Computed values

With r2SCAN+rVV10 shifted to the HSE06 gap, we obtain for Rb4Ca3Cl10 [#139] an energy at which direct absorption first reaches 1 per micrometre of 6.56 eV, a calculated absorption onset energy minus bandgap of 0.22 eV, an energy at which direct absorption first reaches 10 per micrometre of 7.26 eV, a direct contribution to the absorption coefficient at 589 nm of 0.00 per μm and an ideal solar cell efficiency η (thickness L = 0.5 μm, direct absorption) of 0.0 %.